Simulation summary

tetragonal Mn₂Co₂NiPtGa₂ [No. 115]
functional: r²SCAN
sizes of spin moments (with spin-orbit coupling, Mn): 3.49 μB
sizes of spin moments (with spin-orbit coupling, Co): 1.42 μB
sizes of spin moments (with spin-orbit coupling, Ni): 0.58 μB
sizes of spin moments (with spin-orbit coupling, Pt): 0.20 μB
net spin moment (with spin-orbit coupling): 10.18 μB per formula unit

cubic Cu₃Fe₄CmO₁₂ [No. 204]
functional: r2SCAN+U
sizes of spin moments (with spin-orbit coupling, Fe): 3.90 μB
sizes of spin moments (with spin-orbit coupling, Cm): 6.39 μB

Hf6FeGa2 [P-62m]
functional: r²SCAN
sizes of spin moments (with spin-orbit coupling, Fe): 1.30 μB

cubic Fr₂NaVCl₆ [No. 225]
functional: r2SCAN+U+rVV10
sizes of spin moments (with spin-orbit coupling, V): 1.76 μB
net spin moment (with spin-orbit coupling): 2.00 μB per formula unit

monoclinic FePtTe₄ [No. 10]
functional: r2SCAN+rVV10
sizes of spin moments (with spin-orbit coupling, Fe): 2.19 μB

Rb4U3Se10 [I4/mmm]
functional: r2SCAN+rVV10
sizes of spin moments (with spin-orbit coupling, U): 1.14 μB

VPt12Sn3 [P4/mmm]
functional: r²SCAN
sizes of spin moments (with spin-orbit coupling, V): 1.48 μB
net spin moment (with spin-orbit coupling): 1.30 μB per formula unit

trigonal NaLiOsCl₆ [No. 163]
functional: r²SCAN
sizes of spin moments (with spin-orbit coupling, Os): 1.09 μB